## hexagonal gallium monosulfide (GaS)
r2SCAN+rVV10 results
phonon contribution to the entropy (T = 50 K): 6.0 J/(mol K)
phonon contribution to the entropy (T = 100 K): 18.2 J/(mol K)
phonon contribution to the entropy (T = 200 K): 40.6 J/(mol K)
phonon contribution to the entropy (T = 298 K): 57.4 J/(mol K)
phonon contribution to the entropy (T = 600 K): 90.2 J/(mol K)
phonon contribution to the entropy (T = 1000 K): 115.2 J/(mol K)
experiment: standard entropy = 57.7 J/(mol K) (298.15 K)

## LaNpSn6 [P4/mmm]
r²SCAN results
distance to the convex hull: 0.0 meV per atom
crystal binding energy relative to isolated atoms: 3.95 eV atom⁻¹
total density of states (TDOS) at E_F: 0.61 per eV per atom
γ_band: 11.44 mJ/(mol K²)
ρ: 8.44 g/cc
formation energy with SOC: -0.446 eV atom⁻¹

## cubic Ca3InPd4 [Im-3m]
r²SCAN results
α_V/3 (300 K): 20.90 ×10⁻⁶ K⁻¹
Grüneisen constant γ at 300 K: 2.361
heat capacity C_p at 300 K: 203.52 J/(mol K)
entropy (298.15 K): 339.84 J/(mol K)

## tetragonal Hf2PtV [P4/mmm]
r²SCAN results
distance to the convex hull: 59 meV per atom
crystal binding energy relative to isolated atoms: 6.37 eV atom⁻¹
total density of states (TDOS) at E_F: 0.66 per eV per atom
γ_band: 6.28 mJ/(mol K²)
ρ: 13.85 g/cc
formation energy with SOC: -0.607 eV atom⁻¹

## tetragonal Sc4Se3Sn [I4/mmm]
r²SCAN results
distance to the convex hull: 50 meV per atom
crystal binding energy relative to isolated atoms: 4.90 eV atom⁻¹
total density of states (TDOS) at E_F: 0.44 per eV per atom
γ_band: 8.24 mJ/(mol K²)
ρ: 5.11 g/cc
formation energy with SOC: -1.529 eV atom⁻¹

## Y2RhCu [P4/mmm]
r²SCAN results
distance to the convex hull: 40 meV per atom
crystal binding energy relative to isolated atoms: 4.94 eV atom⁻¹
total density of states (TDOS) at E_F: 0.59 per eV per atom
γ_band: 5.56 mJ/(mol K²)
ρ: 7.03 g/cc

## trigonal Pt2Rh [P-3m1]
PBEsol+DMFT results
electronic specific-heat coefficient γ: 16.446 mJ/(mol K²)

## orthorhombic NPtY3 [Cmcm]
r²SCAN results
distance to the convex hull: 94 meV per atom
crystal binding energy relative to isolated atoms: 5.85 eV atom⁻¹
total density of states (TDOS) at E_F: 0.55 per eV per atom
γ_band: 6.50 mJ/(mol K²)
ρ: 7.61 g/cc
formation energy with SOC: -1.283 eV atom⁻¹

## monoclinic Ge2PtS2Te2 [C2/m]
r2SCAN+rVV10 results
phonon contribution to the entropy (T = 50 K): 28.0 J/(mol K)
phonon contribution to the entropy (T = 100 K): 84.7 J/(mol K)
phonon contribution to the entropy (T = 200 K): 177.1 J/(mol K)
phonon contribution to the entropy (T = 298 K): 240.8 J/(mol K)
phonon contribution to the entropy (T = 600 K): 358.4 J/(mol K)
phonon contribution to the entropy (T = 1000 K): 446.6 J/(mol K)

## Cd2Ru(CN)6 [P-31m]
r²SCAN results
phonon contribution to the entropy (T = 50 K): 32 J/(mol K)
phonon contribution to the entropy (T = 100 K): 94 J/(mol K)
phonon contribution to the entropy (T = 200 K): 213 J/(mol K)
phonon contribution to the entropy (T = 298 K): 309 J/(mol K)
phonon contribution to the entropy (T = 600 K): 513 J/(mol K)
phonon contribution to the entropy (T = 1000 K): 681 J/(mol K)

## tetragonal Ru2VZr [P4/mmm]
GGA-PBEsol results
lowest optical phonon frequency at Γ (imaginary shown as negative): 117.4 cm⁻¹
α_V/3 (300 K): 6.476 ×10⁻⁶ K⁻¹
Grüneisen constant γ at 300 K: 1.631
heat capacity C_p at 300 K: 97.92 J/(mol K)
entropy (298.15 K): 136.28 J/(mol K)

## rhombohedral Ni3Ti4Zn [R-3m]
r²SCAN results
distance to the convex hull: 66 meV per atom
crystal binding energy relative to isolated atoms: 4.57 eV atom⁻¹
total density of states (TDOS) at E_F: 0.89 per eV per atom
γ_band: 16.88 mJ/(mol K²)
ρ: 6.48 g/cc